MgHg2CdTe4 (I-42m), Al on Mg's site, in the growth that favours it most
functional: r²SCAN+rVV10 with HSE06 band edges
formation energy with Fermi level in mid gap: -0.11 eV

AuGaSe2 (P-4m2), constrained to the AgGaSe2 lattice
functional: BEEF-vdW
lowest optical phonon at the zone centre (negative if imaginary): -38.06 cm⁻¹

hematite (diiron trioxide), Vac_Fe migration, ion charge: 3, path: the easiest
functional: HSE06 on a learned potential's paths
migration barrier: 1.41 eV

C10H12O4 (P21)
functional: r²SCAN+rVV10 shifted to the HSE06 gap
onset of direct absorption at 1 per μm: 6.94 eV
computed onset above band gap: 0.03 eV
onset of direct absorption at 10 per μm: 7.55 eV
direct absorption at 589 nm: 0.00 per μm
efficiency of an ideal solar cell 0.5 μm thick by direct absorption: 0.0 %

BaPdSb (P63/mmc)
functional: r²SCAN+rVV10
volume: 29.7 Å³/atom

Y3GeO2 (Immm)
functional: DFT (r2SCAN)
interband ε2 (3 eV): 7.1
interband ε2 (5 eV): 4.6

TlSiF5 (Imm2)
functional: DFT (r2SCAN)
mean Bader charge (Tl): 0.94 e
mean Bader charge (Si): 3.40 e
mean Bader charge (F): -0.87 e

tetragonal ZnV2O4, Cr_V, 1 out of 8
functional: OFR2
density of states within about 0.4 eV of the Fermi level: 0.430 states/eV per atom
spin polarisation near the Fermi level: -1.46 %
net spin moment of the cell: 0.928 μB
largest spin moment on one atom: 2.728 μB